We ran hybrid DFT (HSE06) on Fe2PbO4 in Fd-3m (remark: not the ground state) and found that its total spin moment is 10.00 μB per formula unit.
When CuFeO(AsO$_{4}$) in C2/c is calculated with r²SCAN+U, the magnetic moment is 0.00 μB per formula unit.
When Cs$_{4}$Ag$_{3}$CuF$_{12}$ in Im$\bar{3}$m is calculated with DFT (r2SCAN), the magnetic moment is 0.00 μB/formula unit.
We ran DFT (r2SCAN) on NbRuSi$_{2}$ in Pnnm and found that its M$_{tot}$ is 0.00 μB per formula unit.
When K$_{2}$Ca(TeO$_{3}$)$_{2}$ in R$\bar{3}$m is calculated with DFT (r2SCAN), the magnetic moment per formula unit is 0.00 μB.
When Mg$_{2}$SbN$_{3}$ in P4$_{2}$/mnm is calculated with r²SCANh, the total spin moment is 0.00 μB/formula unit.
When Cs$_{2}$CrS$_{2}$ in Ibam is calculated with DFT-LDA (remark: other calculations of this phase find no net moment), the net magnetic moment is 4.0 μB/formula unit.
When diyttrium tritelluride in R$\bar{3}$m is calculated with HSE06+D3, the total magnetic moment per formula unit is 0.00 μB.
We ran DFT (r2SCAN) on CoPd$_{3}$ in P4/nmm (remark: another spin order may be lower) and found that its magnetic moment is 3.02 μB per formula unit.
When Sr$_{4}$Ga$_{3}$Sn in Pmm2 is calculated with DFT (r2SCAN), the net magnetic moment is 0.54 μB per formula unit.
We ran DFT (r2SCAN) on HoPdSn in Pnma (remark: 4f moments left out) and found that its total magnetic moment per formula unit is 0.00 μB.
When ThTcB$_{4}$ in Cmmm is calculated with DFT (r2SCAN), the magnetic moment per formula unit is 0.00 μB.
We ran LAK on MgNi$_{3}$C in Pm$\bar{3}$m and found that its magnetic moment per formula unit is 0.34 μB.
We ran TM on monoclinic Fe1 Pt1 Te4 in #10 (remark: other calculations of this phase find no net moment) and found that its net magnetic moment per f.u. is 0.79 μB.
We ran r²SCAN+rVV10 on NbRh in P4/mmm and found that its total magnetic moment per formula unit is 0.00 μB.
When AuScS$_{2}$ in R$\bar{3}$m is calculated with DFT (PBE), the total magnetic moment is 0.00 μB per formula unit.
When CuSn2GeO4 in Cm is calculated with rev-vdW-DF2, the net magnetic moment is 0.41 μB/formula unit.
We ran DFT (PBEsol) on NbMoV$_{2}$O$_{8}$ in Pmmm (remark: another spin order may be lower) and found that its total spin moment is 3.76 μB per formula unit.
We ran DFT (r2SCAN) on Na$_{2}$YMnSe$_{4}$ in P2/m and found that its net moment is 4.0 μB/formula unit.
We ran hybrid DFT (HSE06) on SbCrF6 in R-3 (remark: doubtful: it relaxed to a cell whose proportions differ from the given one's by over 8%; another spin order may be lower) and found that its magnetic moment is 3.00 μB/formula unit.
When U3Hf5C8 in C2/m is calculated with DFT (PBEsol), the net magnetic moment is 0.00 μB/formula unit.
When Mg2GeS4 in Fd-3m is calculated with DFT (r2SCAN), the magnetic moment per formula unit is 0.00 μB.
We ran r²SCANh on K$_{2}$EuSiSe$_{5}$ in P2$_{1}$/c and found that its magnetic moment is 7.00 μB per formula unit.
We ran DFT (r2SCAN) on CrRhPd2 in P4/mmm and found that its net moment per formula unit is 0.00 μB.